{"compound": "substitutional Sb on the Si site at the ZrSi₂(010)/Si(001) interface", "system": "impurity sheet density 1.69×10¹⁴ cm⁻²", "method": "r²SCAN", "remark": "the contact is strongly strained; an idealized interface; this method failed its lab check", "ΔE vs. main interface site (Si site, 3rd atomic layer of ZrSi₂) [eV]": 0.23, "energy at the Si site in bulk ZrSi₂ relative to the main interface site [eV]": -0.42}
{"compound": "Rb2Ca2H4ClF", "space_group": "I4/mmm", "method": "rVV10", "lowest q = 0 optical phonon frequency ν_opt (minus sign if imaginary) [1/cm]": -116.8}
{"compound": "Zr₅TiZn₄(100) surface", "space_group": "P4/mmm, tetragonal", "system": "TiZn₄-terminated, with 5 Zr beneath", "method": "r²SCAN", "E_vac − EF [eV]": 3.87}
{"compound": "Ca2Zn6Ga", "space_group": "P-3m1", "method": "r²SCAN", "partial DOS of Ca 3d states at EF per eV and Ca atom": 0.44, "partial DOS of Zn 3d states at EF per eV and Zn atom": 0.007, "partial DOS of Ga 4s states at EF per eV and Ga atom": 0.034, "partial DOS of Ga 4p states at EF per eV and Ga atom": 0.45}